ErPdTl in P-62m / r2SCAN / unit cell volume: 193.5 Å³ / number of formula units Z: 3 / volume per atom: 21.50 Å³